DFT results

[r2SCAN] tetragonal Mn2LaGe2 in I4/mmm: shear modulus = 56 GPa, Young's modulus = 137 GPa
[r2SCAN] tetragonal Pd5TaHf3 in P4/nmm: shear modulus = 57 GPa, Young's modulus = 153 GPa
[r2SCAN] LiCa4B3N6 in Im-3m: shear modulus = 52.6 GPa, Young's modulus = 132 GPa, Poisson ratio = 0.26, density = 2.65 g/cm³, hydrostatic bulk modulus = 91.6 GPa, universal anisotropy index = 0.11 [measured: density 2.626 g/cm³ (cubic, X-ray density)]
[r²SCAN+rVV10] monoclinic GdBa2Cl7 in P21/c: shear modulus = 16.0 GPa, Young's modulus = 41.8 GPa, Poisson ratio = 0.31, density = 4.07 g/cm³, hydrostatic bulk modulus = 35.2 GPa, universal anisotropy index = 0.18
[r²SCAN+rVV10] monoclinic GaBa2GeAs in P21/m: shear modulus = 10.6 GPa, Young's modulus = 28.2 GPa, Poisson ratio = 0.32, density = 4.93 g/cm³, hydrostatic bulk modulus = 22.2 GPa, universal anisotropy index = 10
[r2SCAN] SrLaMgRuO6 in Pc: shear modulus = 79 GPa, Young's modulus = 201 GPa
[r2SCAN] orthorhombic Ta2Ge in Pnma: shear modulus = 108 GPa, Young's modulus = 277 GPa, Poisson ratio = 0.28, density = 14.3 g/cm³, hydrostatic bulk modulus = 209 GPa, universal anisotropy index = 0.60
[r²SCAN+U] cubic Ti4Mn3LaO12 in Im-3: shear modulus = 103 GPa, Young's modulus = 265 GPa, Poisson ratio = 0.29, density = 5.22 g/cm³, hydrostatic bulk modulus = 208 GPa, universal anisotropy index = 0.06
[r²SCAN+U] trigonal W3KCl9 in P-31m: shear modulus = 7.5 GPa, Young's modulus = 19.2 GPa, Poisson ratio = 0.27, density = 4.48 g/cm³, hydrostatic bulk modulus = 14.2 GPa, universal anisotropy index = 0.51
[r2SCAN] tetragonal Sn3InAg4Sr2 in P-4m2: shear modulus = 19.3 GPa, Young's modulus = 51.9 GPa, Poisson ratio = 0.35, density = 7.06 g/cm³, hydrostatic bulk modulus = 56.3 GPa, universal anisotropy index = 0.29
[r2SCAN] hexagonal Ir3ZrB4 in P63/m: shear modulus = 114 GPa, Young's modulus = 301 GPa, Poisson ratio = 0.32, density = 13.4 g/cm³, hydrostatic bulk modulus = 275 GPa, universal anisotropy index = 0.24
[r2SCAN] tetragonal AlZnAu2 in P4mm: shear modulus = 39.5 GPa, Young's modulus = 106 GPa, Poisson ratio = 0.35, density = 12.3 g/cm³, hydrostatic bulk modulus = 111 GPa, universal anisotropy index = 2.9
[r2SCAN] cubic GaIrMn6 in Fm-3m: shear modulus = 65 GPa, Young's modulus = 147 GPa
[r2SCAN] BaZnInSn2 in I-4m2: shear modulus = 12.7 GPa, Young's modulus = 34.7 GPa, Poisson ratio = 0.36, density = 6.33 g/cm³, hydrostatic bulk modulus = 42.8 GPa, universal anisotropy index = 3.9
[r2SCAN] triclinic Zr3Y4O12 in P-1: shear modulus = 81 GPa, Young's modulus = 210 GPa
[r2SCAN] tetragonal Rh4YLaGe4 in P4/mmm: shear modulus = 68.5 GPa, Young's modulus = 175 GPa, Poisson ratio = 0.28, density = 8.56 g/cm³, hydrostatic bulk modulus = 131 GPa, universal anisotropy index = 0.33